Computed values

According to PET-OMat-S (machine-learned potential), trigonal Cu2Pt in P-3m1, trigonal has a formation energy of -0.11 eV per atom.

At the r2SCAN+U level, a random solid solution of Zn0.875Mg0.125V2O4 in I41/a, tetragonal shows a formation energy of -2.38 eV per atom.

According to HSE06, InO(OH) in Pmn21 has a formation energy of -1.43 eV per atom.

At the r2SCAN level, rhombohedral SnPd2Ca in R-3m, rhombohedral shows a formation energy of -0.73 eV per atom.

At the r2SCAN level, hexagonal Pb5Sb3O12F in P63/m, hexagonal shows a formation energy of -1.38 eV per atom.

At the PBEsol level, cubic Cu3N in Pm-3m, cubic shows a formation energy of 0.27 eV per atom. Experiment gives Cu3N (Pm-3m) a formation enthalpy of 17.8 kcal/mol (298 K).

According to r2SCAN-L, cubic Ag3Ir in Pm-3m, cubic has a formation energy of 0.37 eV per atom.

According to r2SCAN, Ag2MgO2 in P-1 has a formation energy of -1.22 eV per atom.